Formula, Space group, System, Method, Remark, Result
intermetallic Sr₂Au₃Zn₄Al, P-4m2, -, r²SCAN, "metallic, and in good metals electrons carry most of the heat", bulk over shear modulus 3.47; longitudinal sound speed 3.42 km/s; transverse sound speed 1.56 km/s; mean sound speed 1.76 km/s; Debye temperature 190 K; minimum lattice thermal conductivity 0.48 W/(m K)
Ti4Ta3Nb4, C2/m, -, r²SCAN, -, plasma frequency 3.18 eV; rms Fermi velocity 2.20 ×10⁵ m/s; resistivity times mean free path 12.0 ×10⁻¹⁶ Ω m²; lowest plasma frequency 2.93 eV; highest plasma frequency 3.62 eV; resistivity times mean free path along best axis 9.78 ×10⁻¹⁶ Ω m²
C₁₂H₁₀MgO₅S, C2/c, "v_Mg, atomic chemical potentials pinned by the products of host decomposition", r²SCAN+rVV10 with HSE06 band edges, further charges may be stable, formation energy with Fermi level at valence band top (charge -2) 7.56 eV
sodium yttrium titanium sulfide (Na₄Y₃TiS₈), R-3m, -, r²SCAN, -, electron mass (in the ab plane) 3.2 m_e; electron mass (along c) 2.8 m_e